Simulation summary

## Bi2SrO6 in P-31m
DFT-PBEsol results
total spin moment per formula unit: 0.00 μB